Compound	Space group	Theory	Average Te nearest-neighbor distance [Å]	Average Se nearest-neighbor distance [Å]
LaInZnTe₂Se	#6	hybrid DFT (HSE06)	2.801	2.754